Computed values

When Ca2SeTe (P-6m2) is calculated with DFT (r2SCAN), the lowest optical phonon at the zone centre (negative if imaginary) is 70.38 cm⁻¹, the mean linear thermal expansion coefficient at 300 K is 11.64 10⁻⁶/K, the thermal expansion coefficient across the c axis at 300 K is 9.606 10⁻⁶/K, the thermal expansion coefficient along the c axis at 300 K is 15.72 10⁻⁶/K, the mean Grüneisen parameter at 300 K is 1.097 and the heat capacity at constant pressure at 300 K is 96.92 J/(mol K). We ran DFT-PBEsol on Al2SiS (I-42d, tetragonal) and found that its lowest optical phonon at the zone centre (negative if imaginary) is 108.5 cm⁻¹, its mean electronic relative permittivity is 10.31, its mean linear thermal expansion coefficient at 300 K is 3.407 10⁻⁶/K, its mean Grüneisen parameter at 300 K is 0.428, its heat capacity at constant pressure at 300 K is 85.32 J/(mol K) and its entropy at 298.15 K is 97.12 J/(mol K).